Mg₂Hf₃Cu [P4/mmm, tetragonal]; MACE-MPA-0 (machine-learned potential); formation enthalpy: 0.09 eV/atom